We ran r²SCAN with HSE06 band edges on terbium-site magnesium (MgTb) in terbium(III) sulfide (Pnma, no. 62) (site 4c at 0.01 0.25 0.19) (remark: 4f levels left out) and found that its (1+/0) charge transition level above the VBM is 0.34 eV, its (1+/0) charge transition level below the CBM is 0.99 eV, its (0/1-) charge transition level above the VBM is 0.41 eV and its (0/1-) charge transition level below the CBM is 0.92 eV.

We ran DFT-r2SCAN on Pd<sub>4</sub>In (Imma, no. 74) and found that its crystallographic density D<sub>x</sub> is 11.23 g/cm^3, its average distance from each atom to its closest neighbor is 2.665 Å, its lattice parameter along the a axis is 4.332 Å, its unit cell dimension b is 5.454 Å, its lattice parameter c is 13.53 Å and its average distance from the Pd site to the atoms in its nearest-neighbour shell is 2.831 Å.

When the (010) surface of Y2Co2In (Cmmm) (ending in In over Y) is calculated with DFT-r2SCAN, the work function is 4.34 eV.

We ran DFT-HSE06 on NbTi<sub>2</sub>C<sub>2</sub> (R-3m, no. 166) and found that its DOS near E<sub>F</sub> (about ±0.2 eV) is 0.631 states/eV per atom.

When p-type conduction in LiScS<sub>2</sub> (R-3m, no. 166) is calculated with HSE06 with spin–orbit coupling, the largest ratio of power factor to scattering time at 300 K is 16 ×10¹⁰ W/(m K² s), the largest ratio of power factor to scattering time at 600 K is 44 ×10¹⁰ W/(m K² s) and the largest ratio of power factor to scattering time at 900 K is 71 ×10¹⁰ W/(m K² s).

When FrRb<sub>2</sub>H<sub>3</sub> (P-3m1, no. 164) is calculated with r²SCAN+rVV10, the effective mass of electrons in the (001) plane is 0.43 m0 and the electron effective mass along c is 0.63 m0.

We ran r²SCAN+rVV10 on Rb<sub>2</sub>SeBr<sub>4</sub>Cl<sub>2</sub> (I4/mmm, no. 139) and found that its Rb 4p PDOS per atom integrated over occupied states is 6.0, its rubidium 4p band centre (filled states only, valence band top at zero) is -9.22 eV, its Se 4p PDOS per atom integrated over occupied states is 3.1, its Br 4p PDOS per atom integrated over occupied states is 5.4, its bromine 4p band centre (filled states only, valence band top at zero) is -1.35 eV and its Cl 3p PDOS per atom integrated over occupied states is 5.4.

When Hf<sub>3</sub>Cu<sub>2</sub>Ag (P4/nmm, no. 129) is calculated with DFT-r2SCAN (remark: the magnetic order is undecided), the max. atomic moment is 0.26 μB, the magnetic polarization J is 0.12 T, the spin polarization ratio at the Fermi energy (absolute value) is 5 % and the FM stabilisation energy against the most favourable competing order is 2 meV per magnetic atom.

When ordered Al<sub>2</sub>Se<sub>2</sub>Te<sub>0.5</sub>S<sub>0.5</sub> (Pmm2, no. 25) (+1.5% biaxial strain in the (100) plane) is calculated with GW (G0W0@r²SCAN), the computed minimum direct band gap is 3.996 eV.

When Ni<sub>5</sub>AuGa<sub>4</sub> (P4/mmm, no. 123) is calculated with DFT-r2SCAN, the shear modulus of elasticity is 47.2 GPa, the Young modulus is 130 GPa, the negative ratio of transverse to axial strain is 0.38, the crystallographic density D<sub>x</sub> is 10.4 g/cm^3, the bulk modulus B is 178 GPa and the universal elastic anisotropy index is 5.2.

We ran DD-RSH-CAM on CaB<sub>2</sub>C<sub>6</sub> (Fmm2, no. 42) and found that its computed VBM–CBM gap is 1.13 eV.

We ran DFT-r2SCAN on SrPd<sub>4</sub>As<sub>3</sub> (P4/mmm, no. 123) and found that its Pd 4d PDOS per atom integrated over occupied states is 9.3, its palladium 4d band centre (filled states only, Fermi level at zero) is -3.22 eV, its As 4s PDOS per atom integrated over occupied states is 1.7, its arsenic 4s band centre (filled states only, Fermi level at zero) is -11.74 eV, its As 4p PDOS per atom integrated over occupied states is 3.7 and its arsenic 4p band centre (filled states only, Fermi level at zero) is -4.14 eV.

When the fcc Co(111)/tetragonal PbTiO<sub>3</sub>(100) interface is calculated with r²SCAN+rVV10 with HSE06 band edges (remark: this method failed a lab check: a barrier's change between two metals on one substrate), the Schottky barrier height for electrons is 0.72 eV and the Schottky barrier height for holes is 2.14 eV.

We ran DFT-r2SCAN on SrAl2Ge2O8 (P-3) (at 600 K) and found that its phonon frequency at which cumulative κ<sub>lat</sub> reaches 50% of the total is 63 cm⁻¹ and its phonon frequency at which cumulative κ<sub>lat</sub> reaches 90% of the total is 281 cm⁻¹.

When YMnInS<sub>3</sub> (Pnma, no. 62) is calculated with DFT-HSE06, the computed VBM–CBM gap is 2.12 eV.

We ran DFT-HSE06 on MgHgZnP2 (I41/acd) and found that its computed smallest direct gap is 1.20 eV.

We ran DFT-r2SCAN on Li<sub>3</sub>BaP<sub>2</sub> (C2/m, no. 12) and found that its splitting of the top two valence bands is 0.19 eV.

When LaZn3 (Pmmn) is calculated with DFT-r2SCAN, the unscreened free-carrier plasma energy ħω_p is 3.93 eV, the minimum unscreened plasma energy over polarizations is 2.17 eV, the lowest plasmon energy is 11.88 eV, the −ε′/ε″ (633 nm) is 0.07, the solar absorptance of an opaque sample is 38 % and the luminous transmittance of a 10 nm thick film is 24 %.

We ran r²SCAN+rVV10 on niobium trisulfide-I and found that its ΔE<sub>f</sub> is -0.95 eV/atom.

When BaYPd<sub>2</sub>In<sub>4</sub> (Amm2, no. 38) is calculated with DFT-r2SCAN, the plasma frequency is 3.20 eV, the √⟨v_F²⟩ is 4.66 ×10⁵ m/s, the product of resistivity and mean free path is 24.1 ×10⁻¹⁶ Ω m², the minimum unscreened plasma frequency is 2.95 eV, the ħω_p (max) is 3.43 eV and the ρ<sub>0λ</sub> along the best axis is 21.8 ×10⁻¹⁶ Ω m².

We ran DFT-r2SCAN on Mg<sub>4</sub>Hf<sub>3</sub>Zr<sub>9</sub>C<sub>3</sub>N<sub>13</sub> (R3m, no. 160) and found that its hyperbolic window width ΔE is 0.00 eV, its CIELAB chroma C*<sub>ab</sub> is 27, its lightness in CIE L*a*b* colour space is 41, its CIELAB red–green component is 24, its yellowness (b*) is -13 and its lowest principal plasma energy is 4.68 eV.

We ran DFT-r2SCAN on Fe<sub>4</sub>Ru<sub>8</sub>GaSi<sub>3</sub> (R-3m, no. 166) and found that its magnetic polarization J is 0.88 T and its spin polarization ratio at the Fermi level is 78 %.

We ran r²SCAN+U on Fe<sub>3</sub>OF<sub>5</sub> (C2/m, no. 12) and found that its mean phonon frequency ⟨ω⟩ for Fe atoms is 230 cm⁻¹, its mean phonon frequency ⟨ω⟩ for O atoms is 450 cm⁻¹ and its mean phonon frequency ⟨ω⟩ for F atoms is 283 cm⁻¹.

When half-Heusler TaIrGe (+1% biaxial strain in the (110) plane) is calculated with DFT-r2SCAN (remark: without LO-TO splitting), the highest Γ-point phonon frequency is 208 cm⁻¹.